DFT results

Al6AuZn2 (No. 189); r2SCAN; cell volume V (9 atoms): 147.1 Å³
N6Ru3Zr10 (No. 139); r2SCAN; unit cell volume (Z = 2): 543.4 Å³
BiGaInP (No. 25); MACE-MPA-0 (machine-learned potential) (remark: doubtful: it relaxed to a cell whose proportions differ from the given one's by over 8%); volume of the unit cell: 116.8 Å³; number of formula units Z: 1
CaNiP2Pd (No. 119); PET-OMat-S (machine-learned potential); unit cell volume (10 atoms): 157.3 Å³
P2Ru3Ti2 (No. 160); PET-OMat-S (machine-learned potential); unit cell volume (hexagonal axes, Z = 3): 302.3 Å³; volume per atom: 14.40 Å³
Co5Cu (P2/m); PET-OMat-S (machine-learned potential); conventional cell volume: 66.04 Å³; number of atoms in the cell: 6; volume per atom: 11.01 Å³
Co3Pd2Si10 (C2/m); MACE-MPA-0 (machine-learned potential); unit cell volume: 425.9 Å³; number of formula units Z: 2
CoFe2InN (No. 123); r2SCAN; volume of the unit cell: 58.20 Å³; number of atoms in the cell: 5; volume per atom: 11.64 Å³
alpha-V2O5 (Pmmn); MACE-MPA-0 (machine-learned potential) (remark: doubtful: it relaxed to a cell whose proportions differ from the given one's by over 8%); volume of the conventional unit cell (Z = 2): 200.8 Å³
PbS4Sn3 (No. 221); PET-OMat-S (machine-learned potential); conventional cell volume (8 atoms): 204.4 Å³; volume per atom: 25.55 Å³
AuLaOS (No. 67); HSE06; unit cell volume: 313.0 Å³; number of atoms in the cell: 16
GeS2 (I-4); r2SCAN+rVV10; cell volume V (30 atoms): 992.4 Å³; volume per atom: 33.08 Å³
MgPb4Sn4Te10Zn (No. 6); PET-OMAD-S (machine-learned potential); cell volume V: 610.1 Å³; number of formula units Z: 1
Au4Sc2Zn3 (No. 12); r2SCAN; unit-cell volume: 314.3 Å³; number of atoms in the cell: 18
BaNbO6Sr2 (No. 12); MACE-MPA-0 (machine-learned potential); unit cell volume (20 atoms): 339.4 Å³; volume per atom: 16.97 Å³
O2RhS2Sr2 (No. 44); MACE-MPA-0 (machine-learned potential) (remark: doubtful: it relaxed to a cell whose proportions differ from the given one's by over 8%); unit cell volume: 272.4 Å³; number of atoms in the cell: 14
CoNbSi (No. 189); r2SCAN; cell volume (9 atoms): 119.2 Å³
BaF6VZn (No. 149); WC; volume of the unit cell (9 atoms): 142.0 Å³
FeGeSc (No. 189); PET-OMat-S (machine-learned potential); unit cell volume: 144.0 Å³; number of atoms in the cell: 9; volume per atom: 15.99 Å³
Zr2CN (R-3m); PET-OMAD-S (machine-learned potential); volume of the unit cell (hexagonal axes, 12 atoms): 147.0 Å³
AgGaMg2Te4 (No. 121); HSEsol; cell volume V: 502.1 Å³; number of atoms in the cell: 16
InNTi3 (No. 63); r2SCAN; conventional cell volume: 300.0 Å³; number of atoms in the cell: 20; volume per atom: 15.00 Å³
tantalum borate (No. 88); r2SCAN+rVV10; cell volume V (24 atoms): 193.9 Å³
GdAlO3 perovskite (Pnma); HSE06; unit-cell volume: 207.0 Å³; number of atoms in the cell: 20